{"compound": "C16H4F6P2S2", "space_group": "No. 2", "method": "SevenNet-0+D3(BJ) (machine-learned potential)", "conventional cell volume [Å³]": 360.8, "number of formula units Z": 1}
{"compound": "Cd2SSe", "space_group": "No. 26", "method": "PBEsol", "conventional cell volume [Å³]": 210.9, "number of atoms in the cell": 8}
{"compound": "rutile-type tungsten dioxide", "method": "LDA", "conventional cell volume [Å³]": 63.81, "number of formula units Z": 2}
{"compound": "LiPuS2", "space_group": "No. 166", "method": "r2SCAN", "conventional cell volume (hexagonal axes, 12 atoms) [Å³]": 258.6, "volume per atom [Å³]": 21.55}
{"compound": "HfRuPtSi2", "space_group": "I-4m2", "method": "PBE", "conventional cell volume (10 atoms) [Å³]": 156.3}
{"compound": "V5P6O24Te", "space_group": "No. 1", "method": "r²SCAN+U", "conventional cell volume (36 atoms) [Å³]": 438.1, "volume per atom [Å³]": 12.17}
{"compound": "Sr2Ir2GaSi", "space_group": "No. 99", "method": "r2SCAN", "conventional cell volume [Å³]": 139.1, "number of formula units Z": 1, "volume per atom [Å³]": 23.19}
{"compound": "AlGeSi6", "space_group": "R3", "method": "PBEsol", "conventional cell volume (hexagonal axes) [Å³]": 449.3, "number of formula units Z": 3, "volume per atom [Å³]": 18.72}
{"compound": "Ag3Ge", "space_group": "No. 187", "method": "MACE-MPA-0 (machine-learned potential)", "conventional cell volume [Å³]": 72.61, "number of formula units Z": 1, "volume per atom [Å³]": 18.15}
{"compound": "InGaTe3", "space_group": "No. 5", "method": "HSE06", "conventional cell volume [Å³]": 701.1, "number of formula units Z": 4}
{"compound": "Ca6Cd2As2S5", "space_group": "No. 166", "method": "r2SCAN", "conventional cell volume (hexagonal axes) [Å³]": 1063, "number of atoms in the cell": 45, "volume per atom [Å³]": 23.63}
{"compound": "PbZnSeTe", "space_group": "P3m1", "method": "PET-OMat-S+D3(BJ) (machine-learned potential)", "conventional cell volume (8 atoms) [Å³]": 247.5}
{"compound": "Ba2CaWS6", "space_group": "I4/m", "method": "CHGNet 0.3.0+D3(BJ) (machine-learned potential)", "conventional cell volume [Å³]": 486.9, "number of atoms in the cell": 20}
{"compound": "ThZnAsN", "space_group": "No. 166", "method": "r2SCAN", "conventional cell volume (hexagonal axes) [Å³]": 459.8, "number of atoms in the cell": 24}
{"compound": "Ti2CuAl", "space_group": "No. 47", "method": "EAM (force field)", "remark": "doubtful: it relaxed to a cell whose proportions differ from the given one's by over 8%", "conventional cell volume (Z = 1) [Å³]": 64.23}
{"compound": "ScCoGe", "space_group": "No. 62", "method": "r2SCAN", "conventional cell volume (12 atoms) [Å³]": 184.9, "volume per atom [Å³]": 15.41}
{"compound": "Mg2Au2Ga", "space_group": "No. 43", "method": "PET-MAD-S 1.6 (machine-learned potential)", "conventional cell volume [Å³]": 742.6, "number of formula units Z": 8}
{"compound": "wurtzite gallium arsenide", "method": "PET-OMAD-S (machine-learned potential)", "conventional cell volume [Å³]": 90.83, "number of atoms in the cell": 4}
{"compound": "K3Li3P2", "space_group": "No. 166", "method": "r²SCAN+D4", "conventional cell volume (hexagonal axes) [Å³]": 633.1, "number of formula units Z": 3, "volume per atom [Å³]": 26.38}
{"compound": "Zr2SiPTe2", "space_group": "No. 115", "method": "rVV10", "conventional cell volume [Å³]": 140.2, "number of atoms in the cell": 6}
{"compound": "CaYIr3Rh", "space_group": "No. 160", "method": "HSE06", "conventional cell volume (hexagonal axes) [Å³]": 316.6, "number of formula units Z": 3}
{"compound": "CoGeTeO6", "space_group": "No. 113", "method": "r²SCAN+U", "conventional cell volume (18 atoms) [Å³]": 189.4}
{"compound": "MgScZnGa", "space_group": "No. 47", "method": "HISS", "conventional cell volume [Å³]": 72.76, "number of atoms in the cell": 4, "volume per atom [Å³]": 18.19}
{"compound": "Sr3PtAu", "space_group": "No. 65", "method": "r2SCAN", "conventional cell volume (Z = 4) [Å³]": 680.8, "volume per atom [Å³]": 34.04}
{"compound": "CaCo6As4", "space_group": "No. 187", "method": "PBE", "conventional cell volume (11 atoms) [Å³]": 147.2}
{"compound": "CaGe(PO4)2", "space_group": "No. 15", "method": "r2SCAN", "conventional cell volume [Å³]": 553.9, "number of formula units Z": 4, "volume per atom [Å³]": 11.54}
{"compound": "Fr2MoAgI6", "space_group": "No. 225", "method": "HSE06", "conventional cell volume (Z = 4) [Å³]": 1644, "volume per atom [Å³]": 41.09}
{"compound": "AgGa2Al5", "space_group": "No. 69", "method": "PBEsol", "conventional cell volume [Å³]": 526.5, "number of formula units Z": 4}
{"compound": "LiAg3", "space_group": "Pm-3m", "method": "r2SCAN", "conventional cell volume [Å³]": 66.05, "number of formula units Z": 1, "volume per atom [Å³]": 16.51}
{"compound": "Mg4Mn4SiGe3", "space_group": "No. 107", "method": "r2SCAN", "conventional cell volume [Å³]": 415.8, "number of atoms in the cell": 24, "volume per atom [Å³]": 17.33}
{"compound": "Ti6Al2C", "space_group": "Fm-3m", "method": "r2SCAN", "conventional cell volume (Z = 4) [Å³]": 556.9}
{"compound": "Fe8Al", "space_group": "No. 148", "method": "r2SCAN", "conventional cell volume (hexagonal axes, 27 atoms) [Å³]": 318.6}